When MnSn2O6 (P42/mnm) is calculated with HSE, the cell volume V is 198.5 Å³ and the number of formula units Z is 2. When orthorhombic molybdenum digermanide is calculated with r²SCAN, the cell volume V is 188.5 Å³ and the number of formula units Z is 4. When orthorhombic perovskite GdRhO$_3$ is calculated with r²SCAN, the cell volume V (Z = 4) is 233.8 Å³. When Cs$_3$RbMg$_4$Bi$_4$ (No. 107) is calculated with MACE-MPA-0 (machine-learned potential), the cell volume V is 937.8 Å³ and the number of atoms in the cell is 24.